DFT results

At the PET-OMat-S (machine-learned potential) level, Sc₂TaTi₃Fe₆ (I4mm, tetragonal) shows a formation energy per atom of -0.30 eV atom⁻¹.
According to r2SCAN+SOC, NaAgPbSnCl₆ (R3, rhombohedral) has an electron effective mass of 1.80 m0.